compound  symmetry  method  result
EuPdPb2  Cmcm  r²SCAN  magnitude of the Eu spin magnetic moment with spin-orbit coupling 6.83 μ_B
Sc2O2Te  P21/m  HSE06  computed band gap 1.81 eV